Simulation summary

When BaCaNi3 (space group P3m1) is calculated with r²SCAN+rVV10, the average net Bader charge per Ba atom is 0.83 e, the average net Bader charge per Ca atom is 0.81 e and the average net Bader charge per Ni atom is -0.55 e.
We ran PET-OMat-S (machine-learned potential) on Zr2TiV3O2 (space group Imm2) (remark: doubtful: the cell is unstable against strain in DFT) and found that its incompressibility is 108 GPa.
When Li2Rh2GeO6 (space group C2/m) is calculated with r²SCAN, the number of electrons in occupied 2p states per O atom is 5.0 and the mean energy of the filled oxygen 2p states measured from the valence band edge is -4.45 eV.
When C7H8IN (space group P2_12_12_1) is calculated with r²SCAN+rVV10 shifted to the HSE06 gap, the refractive index in the long-wavelength limit is 1.84, the electronic part of the relative permittivity (εel) is 3.38, the real refractive index (589 nm) is 1.89, the static electronic birefringence is 0.109, the birefringence at 589 nm is 0.125 and the V-number is 21.
When the (101) surface of Sr3YMg4 (space group P4/mmm) (ending in Sr over Sr and, on the other side, ending in Mg over Mg) is calculated with r²SCAN, the avg. surface energy γs is 0.71 J m-2 and the directionally averaged mean tensile surface stress f is 0.4 N/m.
When ZnIn4P4S (space group R3m) is calculated with HSE06 + SOC, the undoped electrical conductivity over relaxation time along the a axis at 900 K is 0.00094 ×10¹⁸ per Ω m s and the ratio of c-axis electrical conductivity to relaxation time at 900 K without doping is 0.00078 ×10¹⁸ per Ω m s.
When Ca2Ag2Bi2Ge2(OH)2Se7 (space group P2_1/m) is calculated with r²SCAN+rVV10, the volume per atom is 21 A^3/atom.
We ran r²SCAN on RbNpNbO6 (space group Imma) and found that its shortest Nb–O distance is 1.95 Å, its shortest Np–O distance is 2.04 Å and its shortest Rb–O distance is 3.23 Å.
When MgRhPdAl (space group F-43m) is calculated with r²SCAN, the optical reflectivity R at 450 nm is 45 %, the optical reflectivity R at 550 nm is 49 %, the optical reflectivity R at 633 nm is 57 % and the optical reflectivity R at 650 nm is 57 %.
When SrNdAgS3 (space group C2/m) is calculated with r²SCAN, the volume per atom is 24 A^3/atom.
When an ordered PbSnSe0.5Te1.5(100) slab (space group C2/m) (21.8 Å film) is calculated with PBEsol, the CBM depth below vacuum is 4.5 eV.
We ran GW (G0W0 from r²SCAN) on rankinite (Ca3Si2O7) and found that its calculated band-gap energy is 7.4 eV.
When Hf3Si2 deposited on Cd2SeTe(001) is calculated with r²SCAN, the specific interface energy γi is -0.0584 J m-2.
We ran TM on Cu2SnTe3 (space group Imm2) and found that its DOS near EF (about ±0.2 eV) is 0.110 states/eV per atom.
We ran r²SCAN+rVV10 on C10H6Cd2Cl4CuN4O4 (space group C2/c) and found that its E(VB) − E(VB−1) in the spin channel of the valence-band maximum is 0.28 eV.
When free holes in CsBe2(BO3)F2 (space group R32) is calculated with r²SCAN + SOC, the thermopower S with 1e+18 carriers/cm³ at 300 K is 717 uV/K, the thermopower S with 1e+19 carriers/cm³ at 300 K is 519 uV/K, the thermopower S with 1e+20 carriers/cm³ at 300 K is 322 uV/K and the thermopower S with 1e+21 carriers/cm³ at 300 K is 132 uV/K.
We ran r²SCAN on LaSc5Ag4 (space group P4/mmm) and found that its calculated band-gap energy is 0.0 eV.
When cubic SrF2 (space group Fm-3m) is calculated with LAK, the C33 is 132 GPa.
We ran r²SCAN on RbPbScF6 (space group Imma) and found that its average net Bader charge per Rb atom is 0.93 e, its average net Bader charge per Pb atom is 1.62 e, its average net Bader charge per Sc atom is 2.23 e and its average net Bader charge per F atom is -0.80 e.
We ran r²SCAN on Mn2TaAl (space group P4/mmm) and found that its logarithmic derivative of the magnetic moment with respect to volume is 1.42 and its K is 135 GPa.
When BaTe2O6 (space group Cmcm) is calculated with r²SCAN+rVV10, the volume per atom is 14 A^3/atom.
When HfZr3CN3 (space group Pmm2) is calculated with PBEsol, the lowest zone-center optical phonon frequency (negative if imaginary) is 137.5 cm^-1, the total EPC strength λ is 0.555 and the conduction-electron mean free path at 300 K is 7.172 nm.
We ran r²SCAN on YSc5Zn6 (space group Immm) and found that its interband ε2 at 0.5 eV is 16, its interband ε2 at 0.75 eV is 5.0, its interband ε2 at 1 eV is 6.1, its interband ε2 at 1.25 eV is 19, its interband ε2 at 1.5 eV is 21 and its interband ε2 at 2 eV is 17.
When HfO2 covered by TaSi3 is calculated with r²SCAN (remark: a learned potential made the glass), the Φm,vac (separated metal slab) is 4.574 eV and the ideal work of separation with unrelaxed surfaces is 1.806 J m-2.